When cubic CrIr3 (space group Pm-3m) is calculated with PBEsol, the electronic DOS in a window of about ±0.2 eV centered on the Fermi energy is 0.707 states/eV per atom, the Fermi velocity averaged over the Fermi surface is 5.822 10⁵ m/s, the spin polarization ratio near the Fermi energy is 39.00 % and the maximum local spin moment is 1.584 μ_B.
When CaLiAs (space group I4/mmm) is calculated with OFR2, the electronic DOS in a window of about ±0.2 eV centered on the Fermi energy is 0.156 states/eV per atom.
When rock salt plutonium antimonide (biaxial ε∥ = +0.75%, (001) plane) is calculated with mBEEF, the electronic DOS in a window of about ±0.2 eV centered on the Fermi energy is 3.142 states/eV per atom, the Fermi velocity averaged over the Fermi surface is 0.837 10⁵ m/s, the spin polarization ratio near the Fermi energy is 95.88 %, the maximum local spin moment is 5.190 μ_B, the strain energy per atom is 1.499 meV atom⁻¹ and the average in-plane stress (σxx + σyy)/2 (tensile > 0) is 1.112 GPa. When unstrained PuSb (NaCl type, Fm-3m) is measured, the ordered moment is 0.75 μB (for Pu, ferromagnetic phase).
When ZrTiTe4 (space group P2/m) (+3.6% shear strain between [010] and [100]) is calculated with HSEsol (remark: doubtful), the electronic DOS in a window of about ±0.2 eV centered on the Fermi energy is 0.231 states/eV per atom.
We ran PBEsol on TiIn2AlO6 (space group R3) (-1% biaxial strain in the (0001) plane) and found that its electronic DOS in a window of about ±0.2 eV centered on the Fermi energy is 0.411 states/eV per atom, its spin polarization ratio near the Fermi energy is 83.17 %, its maximum local spin moment is 0.562 μ_B, its strain energy per atom is 2.688 meV atom⁻¹ and its average in-plane stress (σxx + σyy)/2 (tensile > 0) is -3.559 GPa.
When trigonal ReS2Se4Sn2 (space group P3m1) is calculated with r2SCAN+rVV10, the electronic DOS in a window of about ±0.2 eV centered on the Fermi energy is 0.307 states/eV per atom.
When La2Cu6In (space group P-3m1) (on the lattice of La2Cu6Al) is calculated with PBEsol, the electronic DOS in a window of about ±0.2 eV centered on the Fermi energy is 0.524 states/eV per atom.
When ZrTaS2Te2 (space group P3m1) (-1.2% uniaxial strain along [1-100]) is calculated with SOGGA, the electronic DOS in a window of about ±0.2 eV centered on the Fermi energy is 0.584 states/eV per atom.
When trigonal Nb2Re7 (space group P-3m1) is calculated with sX-LDA, the electronic DOS in a window of about ±0.2 eV centered on the Fermi energy is 0.722 states/eV per atom.
When tetragonal Pd8Rh (space group I4/mmm) is calculated with SCAN+rVV10, the electronic DOS in a window of about ±0.2 eV centered on the Fermi energy is 2.073 states/eV per atom.
We ran r2SCAN+D3(BJ)-ATM on the (11-20) trigonal CaGe2In2 surface (space group P-3m1) (thickness t = 8.9 Å) and found that its electronic DOS in a window of about ±0.2 eV centered on the Fermi energy is 0.051 states/eV per atom.
We ran HSE06 on tetragonal Nb5Ru3 (space group P4/mmm) and found that its electronic DOS in a window of about ±0.2 eV centered on the Fermi energy is 0.737 states/eV per atom.
When delta′-NbN (space group P63/mmc) (+0.8% uniaxial strain along [0001]) is calculated with LDA, the electronic DOS in a window of about ±0.2 eV centered on the Fermi energy is 0.200 states/eV per atom, the Fermi velocity averaged over the Fermi surface is 4.702 10⁵ m/s, the strain energy per atom is 1.120 meV atom⁻¹ and the longitudinal stress in uniaxial tension (+) or compression (−) is 4.729 GPa.
We ran r2SCAN+SOC on Cu6In2N (space group Fm-3m) (remark: doubtful) and found that its electronic DOS in a window of about ±0.2 eV centered on the Fermi energy is 0.466 states/eV per atom.
We ran PBEsol on rhombohedral ordered Ta0.2Nb0.8N (space group R-3m) (4.5 GPa) and found that its electronic DOS in a window of about ±0.2 eV centered on the Fermi energy is 0.450 states/eV per atom.
When Sb (space group Im-3m) is calculated with GW (G0W0 from PBE), the electronic DOS in a window of about ±0.2 eV centered on the Fermi energy is 0.609 states/eV per atom and the Fermi velocity averaged over the Fermi surface is 14.56 10⁵ m/s.
We ran HSE06 on tetragonal CuInSn2 (space group P4/mmm) and found that its electronic DOS in a window of about ±0.2 eV centered on the Fermi energy is 0.323 states/eV per atom.
When tetragonal AlCo2Cu (space group P4/mmm) is calculated with r²SCAN, the electronic DOS in a window of about ±0.2 eV centered on the Fermi energy is 0.728 states/eV per atom, the Fermi velocity averaged over the Fermi surface is 2.999 10⁵ m/s, the spin polarization ratio near the Fermi energy is -64.49 % and the maximum local spin moment is 1.385 μ_B.
When tetragonal Cu3Mo (space group P4/mmm) (lattice fixed to that of TaCu3) is calculated with PBEsol, the electronic DOS in a window of about ±0.2 eV centered on the Fermi energy is 0.648 states/eV per atom, the Fermi velocity averaged over the Fermi surface is 4.499 10⁵ m/s, the direction-averaged Drude plasma frequency is 6.181 eV, the unscreened plasma energy in the basal plane is 6.839 eV, the ħω_p,c is 4.589 eV and the bulk resistivity × MFP, directional mean is 7.646 10⁻¹⁶ Ω m².
We ran PBEsol on SrPbH6 (space group R-3) and found that its electronic DOS in a window of about ±0.2 eV centered on the Fermi energy is 0.071 states/eV per atom, its G_VRH is 17.32 GPa, its VRH-averaged elastic modulus E is 43.00 GPa, its c11 is 53.65 GPa, its c12 is -0.19 GPa and its c13 is 11.36 GPa.
When the (110) cubic AgPdZn2 surface (space group Fm-3m) (thickness t = 8.7 Å) is calculated with HSE06 (remark: doubtful), the electronic DOS in a window of about ±0.2 eV centered on the Fermi energy is 0.290 states/eV per atom.
When the (101) tetragonal Hf5MnSb2 surface (space group I4/mcm) (thickness t = 9.8 Å) is calculated with r²SCAN, the electronic DOS in a window of about ±0.2 eV centered on the Fermi energy is 0.761 states/eV per atom, the spin polarization ratio near the Fermi energy is 9.07 % and the maximum local spin moment is 2.284 μ_B.
We ran v2-sregTM on hexagonal InNi6Zn (space group P-6m2) and found that its electronic DOS in a window of about ±0.2 eV centered on the Fermi energy is 0.916 states/eV per atom, its spin polarization ratio near the Fermi energy is -62.12 % and its maximum local spin moment is 0.385 μ_B.
We ran r2SCAN+rVV10 on the (0001) rhombohedral NiSbSn surface (space group R-3m) (thickness t = 14.1 Å) and found that its electronic DOS in a window of about ±0.2 eV centered on the Fermi energy is 0.541 states/eV per atom.
We ran HSE12 on rhombohedral HfNNbSi (space group R3m) and found that its electronic DOS in a window of about ±0.2 eV centered on the Fermi energy is 0.150 states/eV per atom and its Fermi velocity averaged over the Fermi surface is 4.361 10⁵ m/s.
When C15 NbCr2 (space group Fd-3m) is calculated with WC, the electronic DOS in a window of about ±0.2 eV centered on the Fermi energy is 1.175 states/eV per atom.
When trigonal Ir2O6Sr (space group P-31m) is calculated with TASK, the electronic DOS in a window of about ±0.2 eV centered on the Fermi energy is 0.491 states/eV per atom, the spin polarization ratio near the Fermi energy is 50.38 % and the maximum local spin moment is 0.597 μ_B.
When the (11-20) surface of Mg3Ga (space group P-6m2) (7.9 Å film) is calculated with HSE06 (remark: doubtful), the electronic DOS in a window of about ±0.2 eV centered on the Fermi energy is 0.304 states/eV per atom.
We ran r²SCAN on tetragonal FeGe2MnY (space group I-4m2) (biaxial ε∥ = +0.75%, (001) plane) and found that its electronic DOS in a window of about ±0.2 eV centered on the Fermi energy is 0.550 states/eV per atom, its spin polarization ratio near the Fermi energy is -36.62 % and its maximum local spin moment is 3.542 μ_B.
When the (11-20) rhombohedral GaLa2Te surface (space group R-3m) (thickness t = 10.8 Å) is calculated with PBEsol, the electronic DOS in a window of about ±0.2 eV centered on the Fermi energy is 0.772 states/eV per atom.
We ran AM05 on tetragonal NiTi2Zn5 (space group I4/mmm) (biaxial ε∥ = +1%, (110) plane) and found that its electronic DOS in a window of about ±0.2 eV centered on the Fermi energy is 0.683 states/eV per atom.
We ran LDA on trigonal NbNi2TiZn2 (space group P-3m1) and found that its electronic DOS in a window of about ±0.2 eV centered on the Fermi energy is 0.479 states/eV per atom.